PBE0 gives marcasite FeTe2 a spin moment at the Fe site of 0.00 Bohr magnetons.
DFT-LDA gives the iron arsenide Fe2As (P4/nmm) a spin moment at the Fe site of 1.73 Bohr magnetons. When it is measured, the ordered moment is 2.05 μB (for Fe, 290 K, Fe II site).
PBE0 predicts that chalcopyrite AgFeSe2 (I-42d) has a spin moment at the Fe site of 3.74 Bohr magnetons.
r2SCAN+rVV10 gives perovskite ErFeO3 (remark: 4f moments left out) a spin moment at the Fe site of 3.79 Bohr magnetons. As measured, ErFeO3 (Pnma) has an ordered moment of 4.6 μB (for Fe, 43 K).